{"compound": "HfPt7Ge2", "space_group": "#139", "method": "DFT (r2SCAN)", "average Bader volume of Hf [Å3]": 11.3, "average Bader volume of Pt [Å3]": 18.6, "average Bader volume of Ge [Å3]": 11.1}
{"compound": "NaBS2", "space_group": "R-3c", "method": "DFT (r2SCAN)", "Vzz(Na) [×10²¹ V/m²]": 0.29, "electric field gradient asymmetry η at the sodium nucleus": 0.03, "absolute value of eQV_zz/h at the sodium nucleus [MHz]": 0.726, "frequency of the uppermost Na NQR line [MHz]": 0.363, "Vzz(B) [×10²¹ V/m²]": 2.37, "electric field gradient asymmetry η at the boron nucleus": 0.41}
{"compound": "monolayer GaGeTe stacked on monolayer MgAl2Se4", "method": "r2SCAN+rVV10", "adhesion energy [meV/Å^2]": 11.8, "interface spacing [Å]": 3.89, "interface dipole barrier [eV]": 0.0179}
{"compound": "Zr2Co", "space_group": "#140", "method": "hybrid DFT (HSE06)", "lowest Γ-point phonon frequency excluding acoustic modes (imaginary reported as negative) [cm⁻¹]": 94.09}
{"compound": "Ba3Sc2WO9", "space_group": "#164", "method": "r2SCAN shifted to the HSE06 gap", "absorption threshold for vertical transitions at α = 1 μm⁻¹ [eV]": 4.12, "computed onset–gap separation (E_onset − E_gap) [eV]": 0.25, "absorption threshold for vertical transitions at α = 10 μm⁻¹ [eV]": 4.71, "α_dir(589 nm) [per μm]": 0.00, "η_max of an ideal 0.5 μm thick solar cell (direct transitions only) [%]": 0.0}
{"compound": "bcc molybdenum", "method": "DFT (r2SCAN)", "ratio of absorption cross-section to particle volume for a small sphere suspended in water at wavelengths of 400 to 700 nm [μm²/μm³]": 8.7, "ratio of absorption cross-section to particle volume for a small sphere suspended in water at wavelengths of 700 to 1350 nm [μm²/μm³]": 4.6}
{"compound": "monolayer PtTeS stacked on monolayer Mo0.75W0.25Te2", "method": "r2SCAN+rVV10 with HSE06 band edges", "remark": "unreliable, as it has next to no gap; this method failed a lab check: barrier for holes", "barrier height for holes going from Mo0.75W0.25Te2 to PtTeS [eV]": 0.981}
{"compound": "MgTa2N4", "space_group": "#63", "method": "DFT (r2SCAN)", "electron DOS effective mass [mₑ]": 1.1, "effective conduction band density of states (300 K) [cm^-3]": 2.8e+19, "energy distance from the lowest conduction band to the next [eV]": 0.12, "hole effective mass [mₑ]": 0.50, "hole density-of-states effective mass [mₑ]": 0.47, "NV (300 K) [cm^-3]": 8.1e+18}
{"compound": "In6IrO12", "space_group": "#148", "method": "r2SCAN and HSE06", "electronic contribution to the dielectric constant": 5.62, "lattice contribution to the static dielectric constant": 18.2, "optical index n": 2.37, "double refraction": 0.150, "reflectance R (hν < Eg)": 0.165, "clamped-ion polarisability [Å³ per formula unit]": 33.7}
{"compound": "γII-lithium iron silicate", "method": "r2SCAN+U", "ΔHf [eV/atom]": -2.49}
{"compound": "Ba3InO5", "space_group": "#140", "method": "DFT (r2SCAN)", "density [g/cm3]": 6.135, "average distance from each atom to its closest neighbor [Å]": 2.341, "lattice constant a [Å]": 7.256, "unit-cell parameter c [Å]": 12.48, "average distance d_avg from In to the 4 nearest atoms [Å]": 2.043}
{"compound": "BiMnO(PO4)", "space_group": "#2", "method": "r2SCAN+U", "absolute value of eQV_zz/h at the manganese nucleus [MHz]": 26.7, "frequency of the uppermost Mn NQR line [MHz]": 7.88, "Vzz(P) [×10²¹ V/m²]": -1.05, "electric field gradient asymmetry η at the phosphorus nucleus": 0.84}
{"compound": "Bi2WO4(TeO3)2", "space_group": "#15", "system": "oxygen vacancy, Wyckoff site 8f, x = 0.0, y = 0.1, z = 0.9", "method": "r2SCAN+rVV10 with HSE06 band edges", "ZPL (e⁻ capture at q = +1) [eV]": 2.10, "E_rel (e⁻ capture at q = +1) [eV]": 0.67, "mean phonon energy ħω for electron capture at q = +1 [meV]": 55, "Huang–Rhys factor (lower bound) for electron capture in the +1 charge state": 12.1, "classical nonradiative multiphonon (NMP) barrier for electron capture in charge state +1 [eV]": 0.77, "PL band maximum ħω_max for radiative capture of a CBM electron in charge state +1 [eV]": 1.43}
{"compound": "W0.744Hf0.256S2", "space_group": "R3m", "system": "random alloy", "method": "r2SCAN+rVV10", "remark": "The semilocal gap was 0.11 eV narrower at other k-points than at the end members' valleys, so the gap is too wide by about that", "heat of mixing [meV per atom]": 65.3, "alloy interaction parameter [eV per shared site]": 1.027, "density [g/cm3]": 7.22, "relative volume deviation from Vegard's law [%]": -1.1}
{"compound": "TiIrNiZn", "space_group": "I-4m2", "method": "DFT (r2SCAN)", "density [g/cm3]": 11.38, "average distance from each atom to its closest neighbor [Å]": 2.609, "lattice constant a [Å]": 3.944, "unit-cell parameter c [Å]": 6.834, "average Ti-site bond length (12 nearest neighbors) [Å]": 2.669}
{"compound": "Sr3PdP4", "space_group": "Immm", "method": "DFT (r2SCAN)", "plasma frequency [eV]": 1.54, "vF,rms [×10⁵ m/s]": 3.52, "ρλ [×10⁻¹⁶ Ω m²]": 79.5, "minimum plasma frequency [eV]": 0.80, "maximum Drude plasma frequency [eV]": 2.17, "ρ × λ (best axis) [×10⁻¹⁶ Ω m²]": 46.0}
{"compound": "hafnium titanate", "space_group": "#18", "measured": "HfTiO4 (orthorhombic, Pbcn): refractive index 2.08 (film, at 550 nm, as deposited, XPS Hf:Ti 0.48:0.52)", "method": "DFT (r2SCAN)", "electronic contribution to the dielectric constant": 5.52, "lattice contribution to the static dielectric constant": 56.8, "optical index n": 2.35, "double refraction": 0.125, "reflectance R (hν < Eg)": 0.162, "clamped-ion polarisability [Å³ per formula unit]": 9.67}
{"compound": "V2NiCu", "space_group": "#123", "method": "DFT (r2SCAN)", "DOS at the Fermi level [per eV per atom]": 0.83}
{"compound": "Rb2(PF6)F2", "space_group": "C2/m", "method": "r2SCAN shifted to the HSE06 gap", "absorption threshold for vertical transitions at α = 1 μm⁻¹ [eV]": 4.58, "computed onset–gap separation (E_onset − E_gap) [eV]": 0.24, "absorption threshold for vertical transitions at α = 10 μm⁻¹ [eV]": 5.16, "α_dir(589 nm) [per μm]": 0.00, "η_max of an ideal 0.5 μm thick solar cell (direct transitions only) [%]": 0.0}
{"compound": "ordered Mg0.5Zn0.5Te", "space_group": "#122", "system": "interstitial hydrogen, at the defect's most favorable μ limit", "method": "r2SCAN+rVV10 with HSE06 band edges", "formation energy (EF = Eg/2) [eV]": 1.80}
{"compound": "In6TeO12", "space_group": "#148", "method": "DFT (r2SCAN)", "computed change in the smallest direct energy gap per unit volumetric strain [eV]": -5.07, "B [GPa]": 171}
{"compound": "Sc2O2S", "space_group": "Fddd", "method": "DFT (r2SCAN)", "b-axis hole effective mass [mₑ]": 1.2, "a-axis hole mass mh,a [mₑ]": 1.3, "effective hole mass along the crystallographic c axis [mₑ]": 2.5}
{"compound": "HgCu4S5", "space_group": "#82", "method": "hybrid DFT (HSE06)", "computed band gap [eV]": 0.00}
{"compound": "ZrInSe", "space_group": "#129", "method": "DFT (LDA)", "mean density of states in a window of roughly ±0.2 eV centred on EF [states/eV per atom]": 0.509}
{"compound": "Ba2WO5", "space_group": "#62", "system": "selenium replacing oxygen (site 3 of 4), site fraction 1/20", "method": "r2SCAN+D3(BJ)-ATM", "substitutional energy [eV]": 4.06}
{"compound": "HfSTe", "space_group": "#166", "system": "under 6 GPa", "method": "rev-vdW-DF2", "volume [Å^3/atom]": 23.1}
{"compound": "GeSi5", "space_group": "#13", "system": "ε_biax = +3% in the (001) plane, all other strains zero", "method": "MS2", "mh* (harmonic average over directions) [mₑ]": 0.230, "strain energy Es [meV per atom]": 24.41, "⟨σ∥⟩ (tension positive) [GPa]": 6.066}
{"compound": "orthorhombic GeS", "space_group": "Pnma", "system": "interstitial H, in the growth that favours it most", "method": "r2SCAN+rVV10 with HSE06 band edges", "remark": "further charges may be stable", "formation energy in the +1 charge state with the Fermi level at the valence band maximum [eV]": 0.56, "formation energy in the -1 charge state with the Fermi level at the valence band maximum [eV]": 2.60}
{"compound": "La10Ge4N3", "space_group": "#139", "method": "DFT (r2SCAN)", "La 5d partial density of states at the Fermi level per eV per La atom": 0.75, "La 4f partial density of states at the Fermi level per eV per La atom": 0.12, "Ge 4s partial density of states at the Fermi level per eV per Ge atom": 0.010, "Ge 4p partial density of states at the Fermi level per eV per Ge atom": 0.21, "N 2p partial density of states at the Fermi level per eV per N atom": 0.062}
{"compound": "Pt3CuAg2", "space_group": "#164", "method": "DFT (r2SCAN)", "volume [Å^3/atom]": 15.2}
{"compound": "C12H12N4O7", "space_group": "#4", "method": "r2SCAN+rVV10", "per-atom electron population of the occupied C(2p) states": 2.6, "occupied C 2p band center relative to the valence band maximum [eV]": -4.95, "per-atom electron population of the occupied H(1s) states": 0.6, "occupied H 1s band center relative to the valence band maximum [eV]": -5.72, "per-atom electron population of the occupied O(2p) states": 4.5, "occupied O 2p band center relative to the valence band maximum [eV]": -3.68}
{"compound": "Fe2Rh5Si", "space_group": "#55", "method": "r2SCAN+rVV10", "magnetic moment per atom [μB per atom]": 1.23}